DFT results

Formula & Symmetry & System & Functional & Remark & Result & lab value \\
\hline
vanadium cobalt boride (V$_{2}$CoB$_{3}$) & No. 63 & - & r2SCAN meta-GGA & - & largest atomic moment 0.92 μB; magnetisation 0.00 T; size of the spin polarisation at Fermi level 0.00 %; lead of parallel spins over the best other order -23 meV per magnetic atom & - \\
thallium(I) trithiocarbonate (Tl$_{2}$CS$_{3}$) & No. 15 & - & r2SCAN and r2SCAN+rVV10 & - & static dielectric constant 19.5 & - \\
In$_{4}$NAs$_{2}$Sb & No. 121 & at a pressure of 0.5 GPa & DFT-LDA & without LO-TO splitting & highest zone-center phonon 494 cm⁻¹ & - \\
Mn2SnPb3 & Fmm2 & -1.2% biaxial strain in the (001) plane & DFT (PBEsol) & - & density of states within about 0.2 eV of the Fermi level 0.741 states/eV per atom; spin polarisation near the Fermi level -17.44 %; largest spin moment on one atom 3.002 μB; energy relative to the unstrained cell 2.654 meV/atom; mean in-plane stress, positive in tension -1.720 GPa & - \\
AlPSe4 & I222 & - & r2SCAN+rVV10 & - & calculated band gap 1.56 eV & - \\
Cs$_{2}$BaSrTe$_{2}$F$_{2}$ & No. 99 & at a pressure of 1.5 GPa & GW (G0W0 from HSE06) & - & calculated band gap 2.67 eV & - \\
bismuth gold oxide (Bi$_{3}$AuO$_{6}$) & No. 10 & - & r2SCAN meta-GGA & - & energy above hull 24 meV/atom; cohesive energy 3.75 eV/atom; density 9.87 g/cm³; formation energy with spin-orbit coupling -0.885 eV/atom & - \\
In5N2As3 & I-4m2 & - & r2SCAN meta-GGA & - & formation energy -0.12 eV per atom & - \\
UO$_{2}$(H$_{2}$AsO$_{4}$)$_{2}$·H$_{2}$O & No. 15 & - & r2SCAN+rVV10 & - & shear modulus 18.7 GPa; Young's modulus 47.7 GPa; Poisson ratio 0.28; density 4.53 g/cm³; hydrostatic bulk modulus 35.0 GPa; universal anisotropy index 1.4 & - \\
Cs4Br3Cl & Cmmm & - & r2SCAN+rVV10 & - & energy above hull 44 meV/atom; cohesive energy 3.19 eV/atom; density 3.67 g/cm³ & - \\
CsH$_{2}$BrF$_{8}$ & No. 12 & - & r2SCAN meta-GGA & - & quadrupole coupling size (H) 0.248 MHz; highest NQR line (H) 0.186 MHz; field gradient Vzz (Br) 2.01 ×10²¹ V/m²; field gradient's asymmetry (Br) 0.08; quadrupole coupling size (Br) 15.0 MHz; highest NQR line (Br) 7.49 MHz & - \\
2D heterostructure MoTe$_{2}$/W$_{0.5}$Mo$_{0.5}$S$_{2}$ & - & - & r2SCAN+rVV10 with HSE06 band edges & - & electron barrier from the lower sheet into the upper 0.241 eV & - \\
scandium indium aluminum selenide (Sc$_{7}$In$_{8}$AlSe$_{16}$) & No. 12 & - & HSEsol & - & density 5.35 g/cm³; energy above competing phases 64 meV/atom & - \\
intermetallic NbIr$_{4}$Al$_{5}$ & No. 123 & - & r2SCAN meta-GGA & - & reflectance (450 nm) 42 %; reflectance (550 nm) 48 %; reflectance (633 nm) 52 %; reflectance (650 nm) 53 % & - \\
orthorhombic BeO$_{2}$H$_{2}$(001) on top of cubic BP(100) & - & - & r2SCAN+rVV10 & - & shortest distance across 1.34 Å; interface dipole -0.494 eV & - \\
CoPdTeO$_{6}$ & No. 163 & - & r2SCAN+U & - & largest spin moment within a sphere 2.66 μB; mean spin splitting in the top 1 eV of filled states 0.021 eV; mean spin splitting in the bottom 1 eV of empty states 0.017 eV; best other order less best altermagnet 0.6 meV per magnetic atom & - \\
La2CoAg & R3m & - & PET-OMat-S (machine-learned potential) & - & lowest optical phonon at the zone centre (negative if imaginary) 63.59 cm⁻¹ & - \\
MnGa2O4 & I-4 & - & r2SCAN+U & - & electron effective mass 0.36 electron masses & - \\
Tl₃PrS₃ & P2₁/m & - & HSE06 hybrid DFT & 4f levels left out & calculated least direct gap 2.09 eV; calculated band gap with spin-orbit coupling 1.67 eV; calculated least direct gap with spin-orbit coupling 2.02 eV & - \\
PZT 20/80 (Pb$_{5}$ZrTi$_{4}$O$_{15}$) & No. 35 & nitrogen-on-oxygen substitution, 8f site, fractional coordinates 0.25, 0.35, 0.35 & HSE06 hybrid DFT & - & transition level above valence band (+3/+2) 0.24 eV; transition level below conduction band (+3/+2) 2.97 eV & - \\
francium rubidium selenide (FrRbSe$_{4}$) & No. 12 & - & HSE12s & doubtful: it relaxed to a cell whose proportions differ from the given one's by over 8% & calculated band gap 0.00 eV & - \\
RhSbAs & P21/c & interstitial H & HSE06 hybrid DFT & - & transition level above valence band (+1/0) 0.59 eV; transition level below conduction band (+1/0) 0.00 eV & - \\
antimony oxybromide (SbOBr) & No. 12 & - & r2SCAN+rVV10 & - & electron mass (at 14° from a) 0.37 m_e; electron mass (along b) 0.38 m_e; electron mass (at 14° from the normal to the ab plane) 0.90 m_e & - \\
Ti$_{2}$Pd$_{2}$Au$_{2}$InAl & No. 115 & - & r2SCAN meta-GGA & - & resistivity times mean free path along worst axis 18.8 ×10⁻¹⁶ Ω m²; spin polarisation of current -9 % & - \\
Na on top of InP(110) & - & - & r2SCAN meta-GGA & - & interface energy -0.60 J/m² & - \\
rock-salt terbium arsenide & - & - & r2SCAN meta-GGA & - & mean Bader basin volume (Tb) 17.3 Å³; mean Bader basin volume (As) 32.3 Å³ & - \\
lithium tantalum niobium oxide (Li$_{4}$Ta$_{3}$NbO$_{12}$) & No. 146 & - & r2SCAN meta-GGA & - & powder d 8.62 pm/V; largest d with pump and harmonic polarised alike 16.4 pm/V; Miller ratio 0.167 pm/V & - \\
copper zinc scandium oxide (CuZn$_{2}$ScO$_{4}$) & No. 164 & - & HSE06 hybrid DFT & - & calculated band gap 2.80 eV & - \\
SrMg$_{3}$SiN$_{4}$ & No. 88 & nitrogen-site vacancy, 16f site, fractional coordinates 0.05, 0.08, 0.2 & r2SCAN with HSE06 band edges & further charges may be stable & zero phonon line (electron capture at charge +2) 2.70 eV; relaxation energy (electron capture at charge +2) 0.91 eV; mean phonon energy (electron capture at charge +2) 57 meV; lower bound on the Huang Rhys factor (electron capture at charge +2) 16.0; classical barrier to nonradiative capture (electron capture at charge +2) 0.87 eV; emission peak if radiative (electron capture at charge +2) 1.78 eV & - \\
Pt2Al3 & P-3m1 & neutral Pt vacancy, Pt-rich & r2SCAN meta-GGA & - & formation energy 3.35 eV & - \\
lithium tetrachloroaurate (LiAuCl$_{4}$) & No. 15 & - & r2SCAN meta-GGA & - & bulk over shear modulus 1.69; longitudinal sound speed 2.19 km/s; transverse sound speed 1.26 km/s; mean sound speed 1.40 km/s; Debye temperature 142 K; minimum lattice thermal conductivity 0.30 W/(m K) & - \\
wurtzite gallium phosphide & No. 186 & - & r2SCAN meta-GGA & - & density 4.13 g/cm³; energy above competing phases 10 meV/atom; cohesive energy 3.63 eV/atom & GaP (F-43m): cohesive energy 3.56 eV per atom; GaP (cubic -43m, F-43m): density 4130 kg/m³ \\